Calculated properties

CaAu8Al2 intermetallic (C2/m)
functional: r2SCAN meta-GGA
bare intraband plasma frequency ħω_p: 5.22 eV
lowest bare plasma energy over all polarisations: 3.92 eV
negative of the ratio of the real to the imaginary part of the permittivity at 633 nm: 0.68
solar absorptance of an opaque sample: 30 %
light transmittance τv of a 10 nm layer: 23 %
spectral extent of optical hyperbolicity: 0.00 eV